DFT results

We ran DFT (PBEsol) on langasite-type Sr3Fe3Si2SbO14 (120° magnetic order) and found that its magnetic moment is 0.00 Bohr magnetons per atom.
We ran HSE06 hybrid DFT on ZrSiC2 in #8 and found that its calculated band gap is 0.92 eV.
When NiSiO3 in #15 is calculated with r2SCAN+U, the elastic stiffness constant C44 is 75.4 GPa, the elastic stiffness constant C55 is 76.0 GPa, the elastic stiffness constant C66 is 69.5 GPa, the elastic stiffness constant C15 is 28.6 GPa, the elastic stiffness constant C25 is 0.7 GPa and the elastic stiffness constant C35 is -0.7 GPa.
We ran HSE06+SOC on holes in Mg3SeS2 in #71 and found that its max. power factor/τ (T = 300 K) is 14 ×10¹⁰ W/(m K² s), its max. power factor/τ (T = 600 K) is 29 ×10¹⁰ W/(m K² s) and its max. power factor/τ (T = 900 K) is 52 ×10¹⁰ W/(m K² s).
We ran r2SCAN meta-GGA on La4Al13 in C2/m and found that its density of states at the Fermi level is 0.30 per eV per atom.
When the (10-11) surface of RbMgCl3 in P63/mmc (ending in Cl (out of RbCl) over Mg, 2 Cl, Mg, RbCl3, Mg, 2 Cl, Mg, RbCl and RbCl3, from the bulk band edges) is calculated with HSE06 hybrid DFT, the surface IP is 8.09 eV.
When Ta4N5 in #87 is calculated with r2SCAN meta-GGA, the resistivity at 300 K with current parallel to a is 110 μΩ·cm and the ρc(300 K) is 47 μΩ·cm.
We ran r2SCAN meta-GGA on Ta2CoNi6 in #12 and found that its average volume per atom is 11.9 Å³/atom.